Simulation summary

crystal, symmetry, method, result
Y3Au2In, P4/mmm, r2SCAN meta-GGA, nearest-neighbour Y–Au distance 3.08 Å; nearest-neighbour Y–In distance 3.26 Å
triclinic C10H5BrO3, P-1, r2SCAN+rVV10, nearest-neighbour C–H distance 1.08 Å; nearest-neighbour C–O distance 1.22 Å; smallest carbon–carbon separation d_min 1.36 Å; nearest-neighbour C–Br distance 1.89 Å
monoclinic CsRhMo2O8, C2/m, r2SCAN meta-GGA, nearest-neighbour Mo–O distance 1.72 Å; nearest-neighbour Rh–O distance 1.98 Å; nearest-neighbour Cs–O distance 3.18 Å
triclinic Rb2Cu3PuF12, P-1, r2SCAN+U, nearest-neighbour Cu–F distance 1.89 Å; nearest-neighbour Pu–F distance 2.16 Å; nearest-neighbour Rb–F distance 3.07 Å